Computed values

Within r²SCAN, PrNiGa$_{2}$ [Cmmm, no. 65] is found to have a formation energy relative to the convex hull of 0.0 meV atom⁻¹, a N(E$_{F}$) of 0.59 per eV per atom, a Sommerfeld constant without mass enhancement of 5.52 mJ/(mol K²) and a density of 7.34 g/cc.
Within r²SCAN, Pt$_{6}$ZnIn [P4/mmm, no. 123] is found to have a formation energy relative to the convex hull of 6 meV atom⁻¹, a cohesive energy of 5.14 eV per atom, a N(E$_{F}$) of 0.80 per eV per atom, a Sommerfeld constant without mass enhancement of 15.12 mJ/(mol K²), a density of 18.12 g/cc and a heat of formation with spin-orbit effects included of -0.365 eV per atom.
AuGe13Si17P [P1] was studied in r²SCAN, where its formation energy relative to the convex hull equals 57 meV atom⁻¹, its cohesive energy equals 4.23 eV per atom, its N(E$_{F}$) equals 0.11 per eV per atom, its Sommerfeld constant without mass enhancement equals 8.0 mJ/(mol K²), its density equals 4.05 g/cc and its heat of formation with spin-orbit effects included equals 0.031 eV per atom.
Within r²SCAN, Y$_{5}$ZrIr$_{6}$ [Cmmm, no. 65] is found to have a formation energy relative to the convex hull of 25 meV atom⁻¹, a cohesive energy of 6.62 eV per atom, a N(E$_{F}$) of 0.36 per eV per atom, a Sommerfeld constant without mass enhancement of 10.2 mJ/(mol K²), a density of 11.94 g/cc and a heat of formation with spin-orbit effects included of -0.845 eV per atom.
Within r²SCAN, MgCoGa$_{4}$ [Pmma, no. 51] is found to have a formation energy relative to the convex hull of 21 meV atom⁻¹, a cohesive energy of 3.13 eV per atom, a N(E$_{F}$) of 0.20 per eV per atom, a Sommerfeld constant without mass enhancement of 2.82 mJ/(mol K²) and a density of 6.35 g/cc.
EuYTl$_{2}$ [P4/mmm, no. 123] was studied in r²SCAN, where its formation energy relative to the convex hull equals 5 meV atom⁻¹, its cohesive energy equals 3.12 eV per atom, its N(E$_{F}$) equals 0.62 per eV per atom, its Sommerfeld constant without mass enhancement equals 5.80 mJ/(mol K²), its density equals 9.31 g/cc and its heat of formation with spin-orbit effects included equals -0.562 eV per atom.
Ti$_{2}$SiSb$_{3}$ [P-4m2, no. 115] was studied in r²SCAN, where its formation energy relative to the convex hull equals 84 meV atom⁻¹, its cohesive energy equals 4.00 eV per atom, its N(E$_{F}$) equals 0.35 per eV per atom, its Sommerfeld constant without mass enhancement equals 5.04 mJ/(mol K²), its density equals 6.82 g/cc and its heat of formation with spin-orbit effects included equals -0.388 eV per atom.
MgAu$_{5}$Al [P4/mmm, no. 123] was studied in r²SCAN, where its formation energy relative to the convex hull equals 5 meV atom⁻¹, its cohesive energy equals 3.57 eV per atom, its N(E$_{F}$) equals 0.29 per eV per atom, its Sommerfeld constant without mass enhancement equals 4.83 mJ/(mol K²), its density equals 13.81 g/cc and its heat of formation with spin-orbit effects included equals -0.375 eV per atom.
DyCoSn$_{2}$ [P-1, no. 2] was studied in r²SCAN, where its formation energy relative to the convex hull equals 92 meV atom⁻¹, its N(E$_{F}$) equals 0.29 per eV per atom, its Sommerfeld constant without mass enhancement equals 2.72 mJ/(mol K²), its density equals 8.69 g/cc, its μ$_{net}$ without 4f moments equals 0.00 μB per formula unit and its heat of formation with spin-orbit effects included equals -0.385 eV per atom.
Within r²SCAN, Sr$_{3}$Au$_{2}$P$_{4}$ [C2/m, no. 12] is found to have a formation energy relative to the convex hull of 111 meV atom⁻¹, a cohesive energy of 3.77 eV per atom, a N(E$_{F}$) of 0.35 per eV per atom, a Sommerfeld constant without mass enhancement of 7.38 mJ/(mol K²), a density of 6.37 g/cc and a heat of formation with spin-orbit effects included of -0.917 eV per atom.
Within r²SCAN, YIr2GeSi [P4/nmm] is found to have a formation energy relative to the convex hull of 0.0 meV atom⁻¹, a cohesive energy of 6.39 eV per atom, a N(E$_{F}$) of 0.40 per eV per atom, a Sommerfeld constant without mass enhancement of 4.75 mJ/(mol K²), a density of 11.16 g/cc and a heat of formation with spin-orbit effects included of -0.998 eV per atom.
Within r²SCAN, NiRuGe$_{2}$ [Pmc2$_{1}$, no. 26] is found to have a formation energy relative to the convex hull of 31 meV atom⁻¹, a cohesive energy of 4.95 eV per atom, a N(E$_{F}$) of 0.14 per eV per atom, a Sommerfeld constant without mass enhancement of 1.32 mJ/(mol K²) and a density of 9.05 g/cc.
Pt$_{2}$NiGa [I4/mmm, no. 139] was studied in r²SCAN, where its formation energy relative to the convex hull equals 15 meV atom⁻¹, its cohesive energy equals 5.17 eV per atom, its N(E$_{F}$) equals 0.49 per eV per atom, its Sommerfeld constant without mass enhancement equals 4.60 mJ/(mol K²), its density equals 15.6 g/cc and its heat of formation with spin-orbit effects included equals -0.429 eV per atom.
ScMgIr2 [P4/mmm] was studied in r²SCAN, where its formation energy relative to the convex hull equals 6 meV atom⁻¹, its cohesive energy equals 5.77 eV per atom, its N(E$_{F}$) equals 0.31 per eV per atom, its Sommerfeld constant without mass enhancement equals 2.96 mJ/(mol K²), its density equals 12.06 g/cc and its heat of formation with spin-orbit effects included equals -0.743 eV per atom.
Within r²SCAN, Zr4GaP [P4/mcc] is found to have a formation energy relative to the convex hull of 26 meV atom⁻¹, a cohesive energy of 5.70 eV per atom, a N(E$_{F}$) of 0.54 per eV per atom, a Sommerfeld constant without mass enhancement of 7.62 mJ/(mol K²) and a density of 6.66 g/cc.
ZrMn$_{10}$Si$_{2}$ [P2$_{1}$, no. 4] was studied in r²SCAN, where its formation energy relative to the convex hull equals 78 meV atom⁻¹, its cohesive energy equals 3.83 eV per atom, its N(E$_{F}$) equals 0.62 per eV per atom, its Sommerfeld constant without mass enhancement equals 19.1 mJ/(mol K²) and its density equals 6.40 g/cc.
Within r²SCAN, SrPd2Sb2 [P4/nmm] is found to have a formation energy relative to the convex hull of 0.0 meV atom⁻¹, a cohesive energy of 3.85 eV per atom, a N(E$_{F}$) of 0.41 per eV per atom, a Sommerfeld constant without mass enhancement of 4.85 mJ/(mol K²), a density of 7.70 g/cc and a heat of formation with spin-orbit effects included of -0.823 eV per atom. Measurements on it find a Sommerfeld coefficient of 13.1 mJ/(mol K²) (CaBe2Ge2 type, polycrystal, low-Tc (1.4 K) superconducting phase, minor impurity phase present, specific heat).
Within r²SCAN, ScCuAs2 [I4/mmm] is found to have a formation energy relative to the convex hull of 38 meV atom⁻¹, a cohesive energy of 4.18 eV per atom, a N(E$_{F}$) of 0.19 per eV per atom, a Sommerfeld constant without mass enhancement of 1.76 mJ/(mol K²) and a density of 6.33 g/cc.
Within r²SCAN, Co$_{7}$Ni$_{2}$Ir [C2/m, no. 12] is found to have a formation energy relative to the convex hull of 58 meV atom⁻¹, a cohesive energy of 4.91 eV per atom, a N(E$_{F}$) of 0.98 per eV per atom, a Sommerfeld constant without mass enhancement of 23.0 mJ/(mol K²), a density of 10.71 g/cc and a heat of formation with spin-orbit effects included of 0.039 eV per atom.
ordered Mg$_{1.5}$Zn$_{4.5}$Al [Immm, no. 71] was studied in r²SCAN, where its formation energy relative to the convex hull equals 73 meV atom⁻¹, its cohesive energy equals 1.86 eV per atom, its N(E$_{F}$) equals 0.28 per eV per atom, its Sommerfeld constant without mass enhancement equals 4.62 mJ/(mol K²) and its density equals 5.14 g/cc.
Within r2SCAN+rVV10, Ba$_{2}$SrPd$_{4}$Sb$_{3}$ [P-4m2, no. 115] is found to have a formation energy relative to the convex hull of 56 meV atom⁻¹, a cohesive energy of 4.15 eV per atom, a N(E$_{F}$) of 0.43 per eV per atom, a Sommerfeld constant without mass enhancement of 10.2 mJ/(mol K²), a density of 7.57 g/cc and a heat of formation with spin-orbit effects included of -0.890 eV per atom.
Within r²SCAN, Sc$_{5}$Mn [C2/m, no. 12] is found to have a formation energy relative to the convex hull of 58 meV atom⁻¹, a cohesive energy of 3.87 eV per atom, a N(E$_{F}$) of 0.82 per eV per atom, a Sommerfeld constant without mass enhancement of 11.64 mJ/(mol K²) and a density of 3.35 g/cc.
YPt$_{4}$GaAl$_{2}$ [R-3m, no. 166] was studied in r²SCAN, where its formation energy relative to the convex hull equals 86 meV atom⁻¹, its cohesive energy equals 5.66 eV per atom, its N(E$_{F}$) equals 0.20 per eV per atom, its Sommerfeld constant without mass enhancement equals 3.84 mJ/(mol K²), its density equals 12.19 g/cc and its heat of formation with spin-orbit effects included equals -1.018 eV per atom.
Within r2SCAN+rVV10, BaSrMg$_{2}$Bi$_{4}$ [I4mm, no. 107] is found to have a formation energy relative to the convex hull of 12 meV atom⁻¹, a cohesive energy of 3.02 eV per atom, a N(E$_{F}$) of 0.19 per eV per atom, a Sommerfeld constant without mass enhancement of 3.52 mJ/(mol K²), a density of 7.03 g/cc and a heat of formation with spin-orbit effects included of -0.759 eV per atom.
Pd$_{4}$Al$_{3}$Ge [R3, no. 146] was studied in r²SCAN, where its formation energy relative to the convex hull equals 24 meV atom⁻¹, its cohesive energy equals 4.66 eV per atom, its N(E$_{F}$) equals 0.20 per eV per atom, its Sommerfeld constant without mass enhancement equals 3.76 mJ/(mol K²) and its density equals 8.25 g/cc.
ScTi$_{2}$ [Cmcm, no. 63] was studied in r²SCAN, where its formation energy relative to the convex hull equals 58 meV atom⁻¹, its cohesive energy equals 4.41 eV per atom, its N(E$_{F}$) equals 0.46 per eV per atom, its Sommerfeld constant without mass enhancement equals 3.24 mJ/(mol K²) and its density equals 3.94 g/cc.
Within r²SCAN, CsYCu2P2 [P-3m1] is found to have a formation energy relative to the convex hull of 0.0 meV atom⁻¹, a cohesive energy of 4.07 eV per atom, a N(E$_{F}$) of 0.12 per eV per atom, a Sommerfeld constant without mass enhancement of 1.74 mJ/(mol K²) and a density of 5.20 g/cc.
MnRhIrPt [Pmmm, no. 47] was studied in r²SCAN, where its formation energy relative to the convex hull equals 78 meV atom⁻¹, its cohesive energy equals 5.68 eV per atom, its N(E$_{F}$) equals 0.67 per eV per atom, its Sommerfeld constant without mass enhancement equals 6.28 mJ/(mol K²), its density equals 15.97 g/cc and its heat of formation with spin-orbit effects included equals -0.317 eV per atom.
Within r²SCAN, Sc$_{2}$PdAu [P4/mmm, no. 123] is found to have a formation energy relative to the convex hull of 10 meV atom⁻¹, a cohesive energy of 4.77 eV per atom, a N(E$_{F}$) of 0.65 per eV per atom, a Sommerfeld constant without mass enhancement of 6.16 mJ/(mol K²), a density of 8.76 g/cc and a heat of formation with spin-orbit effects included of -0.895 eV per atom.
Sr$_{6}$Pd$_{3}$Pt [P2$_{1}$/m, no. 11] was studied in r²SCAN, where its formation energy relative to the convex hull equals 70 meV atom⁻¹, its cohesive energy equals 3.41 eV per atom, its N(E$_{F}$) equals 0.41 per eV per atom, its Sommerfeld constant without mass enhancement equals 9.6 mJ/(mol K²), its density equals 5.25 g/cc and its heat of formation with spin-orbit effects included equals -0.518 eV per atom.
Within r²SCAN, Fe2Rh5Ir [I4/mmm] is found to have a formation energy relative to the convex hull of 32 meV atom⁻¹, a cohesive energy of 5.56 eV per atom, a N(E$_{F}$) of 0.88 per eV per atom, a Sommerfeld constant without mass enhancement of 16.64 mJ/(mol K²), a density of 12.58 g/cc and a heat of formation with spin-orbit effects included of -0.103 eV per atom.
Ti6Ni2N [C2/m] was studied in r²SCAN, where its formation energy relative to the convex hull equals 33 meV atom⁻¹, its cohesive energy equals 5.35 eV per atom, its N(E$_{F}$) equals 0.80 per eV per atom, its Sommerfeld constant without mass enhancement equals 16.92 mJ/(mol K²) and its density equals 5.51 g/cc.